At the BEEF-vdW level, AgSbS₂ (Pnma, #62) shows a CBM effective mass of 0.38 m_0.
According to r²SCAN+rVV10, Rb₂TlCd₂Br₇ (I4/mmm, #139) has a CBM effective mass of 0.40 m_0.
According to SG4, ordered In₀.₂Sc₀.₂Ga₀.₂Al₀.₄N (Cm, #8) has a CBM effective mass of 0.29 m_0.
At the r²SCAN+rVV10 level, USbS₄ (C2/m, #12) shows a CBM effective mass of 8.60 m_0.
According to r2SCAN meta-GGA, Ba₂AlOsO₆ (Fm3̄m, #225) has a CBM effective mass of 1.10 m_0.
According to r²SCAN+rVV10, RbCeTe₂ (R3̄m, #166) has a CBM effective mass of 18.00 m_0.
At the r²SCAN+rVV10 level, Ga2HfBr4Cl2 (C2/m) shows a CBM effective mass of 1.10 m_0.
According to r2SCAN meta-GGA, K₂LaAtO₆ (Fm3̄m, #225) has a CBM effective mass of 0.45 m_0.
At the r²SCAN+rVV10 level, MgScInSe3 (Cmcm) shows a CBM effective mass of 0.81 m_0.
At the r²SCAN+rVV10 level, Tl3Tb2DyTe6 (C2/m) shows a CBM effective mass of 0.56 m_0.
At the AK13 level, ordered Mg₀.₅Hg₀.₅S (R3̄m, #166) shows a CBM effective mass of 0.39 m_0.
According to r2SCAN meta-GGA, K₃RuH₇ (Fmm2, #42) has a CBM effective mass of 0.77 m_0.